Simulation summary

With r2SCAN shifted to the HSE06 gap, we obtain for PbIn2S4 (Pnma) a refractive index in the long-wavelength limit of 2.94, a high-frequency dielectric constant ε_∞ of 8.66, a n at 589 nm of 3.30, a long-wavelength birefringence of 0.016, a Δn at 589 nm of 0.056 and a direct absorption onset at α = 1 μm⁻¹ of 2.52 eV.

Calculations on BaTm2CoO5 (Pnma) with r2SCAN+U yield a spacing between the uppermost valence band and the next one of like spin of 0.00 eV.

With DFT-r2SCAN, we obtain for Ti2ReHg (P4/mmm) a 450 nm reflectance of 55 %, a 550 nm reflectance of 47 %, a 633 nm reflectance of 49 % and a 650 nm reflectance of 50 %.

With DFT-r2SCAN, we obtain for Y2Cu2Au (P4/mbm) a width of the hyperbolic frequency range of 0.00 eV and an absorptive part ε_2 of the interband dielectric function averaged from 800 to 2500 nm of 34.